Computed values

We ran r2SCAN+rVV10 on C6H9N5O4 (No. 2) and found that its minimum H–N interatomic distance is 1.02 Å, its minimum H–O interatomic distance is 1.05 Å, its minimum C–H interatomic distance is 1.09 Å, its minimum C–O interatomic distance is 1.22 Å and its minimum C–N interatomic distance is 1.31 Å.

We ran r2SCAN meta-GGA on SrMgPd2In4 (No. 38) and found that its minimum Pd–In interatomic distance is 2.75 Å, its minimum Mg–Pd interatomic distance is 2.81 Å and its minimum Sr–Pd interatomic distance is 2.90 Å.

When Rb2Ni3Se4 (No. 69) is calculated with r2SCAN+rVV10, the minimum Ni–Se interatomic distance is 2.32 Å and the minimum Rb–Se interatomic distance is 3.51 Å.

We ran r2SCAN meta-GGA on NiIrAs6 (No. 12) and found that its minimum Ni–As interatomic distance is 2.39 Å and its minimum Ir–As interatomic distance is 2.45 Å.

When La2Hf2O5Se2 (No. 139) is calculated with r2SCAN meta-GGA, the minimum Hf–O interatomic distance is 1.93 Å, the minimum La–O interatomic distance is 2.60 Å and the minimum La–Se interatomic distance is 3.04 Å.

We ran r2SCAN meta-GGA on Fe4Al (I4/m) and found that its Fe–Fe nearest-neighbor distance is 2.46 Å and its minimum Fe–Al interatomic distance is 2.51 Å.

When Sr2ZnSi2O7 (P-421m) is calculated with r2SCAN meta-GGA, the minimum Si–O interatomic distance is 1.60 Å, the minimum Zn–O interatomic distance is 1.95 Å and the minimum Sr–O interatomic distance is 2.55 Å.

When GaAlO2 (No. 166) is calculated with r2SCAN meta-GGA, the minimum Al–O interatomic distance is 1.89 Å and the minimum Ga–O interatomic distance is 2.05 Å.

We ran r2SCAN meta-GGA on SrNiGaGe2 (No. 119) and found that its minimum Ga–Ge interatomic distance is 2.50 Å, its minimum Ni–Ge interatomic distance is 2.50 Å and its minimum Sr–Ge interatomic distance is 3.25 Å.

We ran r2SCAN+rVV10 on K2SeCl8 (No. 12) and found that its Cl–Cl nearest-neighbor distance is 2.04 Å, its minimum Se–Cl interatomic distance is 2.39 Å and its minimum K–Cl interatomic distance is 3.14 Å.

We ran r2SCAN+rVV10 on C12H14N2NiO4 (No. 15) and found that its minimum N–H interatomic distance is 1.03 Å, its minimum H–C interatomic distance is 1.08 Å, its minimum C–O interatomic distance is 1.27 Å, its C–C nearest-neighbor distance is 1.39 Å and its minimum Ni–O interatomic distance is 2.04 Å.

When Cs2LiMnO4 (No. 36) is calculated with r2SCAN+U, the minimum Mn–O interatomic distance is 1.69 Å, the minimum Li–O interatomic distance is 1.93 Å and the minimum Cs–O interatomic distance is 3.06 Å.

When Y2SiBr2 (No. 166) is calculated with r2SCAN+rVV10, the minimum Y–Si interatomic distance is 2.85 Å and the minimum Y–Br interatomic distance is 2.95 Å.

We ran r2SCAN meta-GGA on Y3Pd12Sn (No. 123) and found that its Pd–Pd nearest-neighbor distance is 2.80 Å, its minimum Pd–Sn interatomic distance is 2.80 Å and its minimum Y–Pd interatomic distance is 2.89 Å.

When La3Ni2Pd2Si4 (No. 71) is calculated with r2SCAN meta-GGA, the minimum Ni–Si interatomic distance is 2.31 Å, the minimum Pd–Si interatomic distance is 2.50 Å, the minimum La–Si interatomic distance is 3.11 Å and the minimum La–Ni interatomic distance is 3.18 Å.

We ran r2SCAN+rVV10 on PbZnInBr5 (No. 15) and found that its minimum Zn–Br interatomic distance is 2.41 Å, its minimum Pb–Br interatomic distance is 2.91 Å and its minimum In–Br interatomic distance is 3.09 Å.

We ran r2SCAN meta-GGA on Ba6Rh2Au (No. 12) and found that its minimum Ba–Rh interatomic distance is 2.79 Å and its minimum Ba–Au interatomic distance is 3.21 Å.

When BaAl2Sb2 (R-3m) is calculated with r2SCAN+rVV10, the Al–Al nearest-neighbor distance is 2.54 Å, the minimum Al–Sb interatomic distance is 2.75 Å and the minimum Ba–Sb interatomic distance is 3.48 Å.

We ran r2SCAN meta-GGA on La3Ni4Ge4 (No. 71) and found that its minimum Ni–Ge interatomic distance is 2.37 Å and its minimum La–Ni interatomic distance is 3.13 Å.

We ran r2SCAN+rVV10 on LaAg2SbSe4 (Imma) and found that its minimum Ag–Se interatomic distance is 2.85 Å, its minimum Sb–Se interatomic distance is 2.90 Å and its minimum La–Se interatomic distance is 2.97 Å.

When Cs2Li14Pb3O14 (No. 71) is calculated with r2SCAN meta-GGA, the minimum Li–O interatomic distance is 1.91 Å, the minimum Pb–O interatomic distance is 2.15 Å and the minimum Cs–O interatomic distance is 3.14 Å.

We ran r2SCAN+U on Cr4OF11 (P1) and found that its minimum Cr–O interatomic distance is 1.79 Å and its minimum Cr–F interatomic distance is 1.90 Å.

We ran r2SCAN meta-GGA on AgGaMo2O8 (No. 164) and found that its minimum Mo–O interatomic distance is 1.71 Å, its minimum Ga–O interatomic distance is 1.95 Å and its minimum Ag–O interatomic distance is 2.54 Å.

We ran r2SCAN meta-GGA on HfZrNi4 (No. 216) and found that its Ni–Ni nearest-neighbor distance is 2.43 Å, its minimum Hf–Ni interatomic distance is 2.86 Å and its minimum Zr–Ni interatomic distance is 2.86 Å.

When Ta5Al3 (No. 12) is calculated with r2SCAN meta-GGA, the Al–Al nearest-neighbor distance is 2.55 Å, the Ta–Ta nearest-neighbor distance is 2.55 Å and the minimum Ta–Al interatomic distance is 2.73 Å.

When Na3Y3TeS8 (No. 166) is calculated with r2SCAN meta-GGA, the minimum Te–S interatomic distance is 2.67 Å, the minimum Y–S interatomic distance is 2.74 Å and the minimum Na–S interatomic distance is 2.91 Å.

When Sr4AuBi2 (No. 166) is calculated with r2SCAN+rVV10, the minimum Sr–Au interatomic distance is 3.34 Å and the minimum Sr–Bi interatomic distance is 3.36 Å.

When La3CuAg2 (No. 123) is calculated with r2SCAN meta-GGA, the minimum La–Cu interatomic distance is 3.17 Å and the minimum La–Ag interatomic distance is 3.29 Å.

We ran r2SCAN+rVV10 on Sr8AuAs5 (No. 82) and found that its minimum Sr–As interatomic distance is 3.07 Å and its minimum Sr–Au interatomic distance is 3.25 Å.

We ran r2SCAN+U on Bi2CoRhO6 (No. 14) and found that its minimum Rh–O interatomic distance is 2.00 Å, its minimum Co–O interatomic distance is 2.06 Å and its minimum Bi–O interatomic distance is 2.27 Å.

We ran r2SCAN+rVV10 on GeTeCl2 (No. 52) and found that its minimum Ge–Cl interatomic distance is 2.16 Å and its minimum Ge–Te interatomic distance is 2.57 Å.

We ran r2SCAN+rVV10 on Sn3Bi (Immm) and found that its Sn–Sn nearest-neighbor distance is 3.02 Å and its minimum Sn–Bi interatomic distance is 3.15 Å.